r2SCAN meta-GGA run on tetragonal TaPd7 [I4/mmm], biaxial ε∥ = +1.5%, (110) plane finished: relative change in the (110) interplanar spacing = -1.146 %